{"formula": "Al0.75Ga0.25N", "sg": "P6_3mc", "case": "chemically disordered alloy", "xc": "DFT (r2SCAN)", "enthalpy of mixing [meV atom⁻¹]": 3.3, "regular-solution coefficient of the mixing energy [eV per shared site]": 0.035, "mass per unit volume [g/cm³]": 4.03, "excess volume over the linear Vegard interpolation between end members [%]": 0.1}
{"formula": "NiRhGe", "sg": "Pnma", "case": "chemically disordered alloy", "xc": "DFT (r2SCAN)", "enthalpy of mixing [meV atom⁻¹]": 1.3, "regular-solution coefficient of the mixing energy [eV per shared site]": 0.008, "mass per unit volume [g/cm³]": 10.07, "excess volume over the linear Vegard interpolation between end members [%]": 1.4}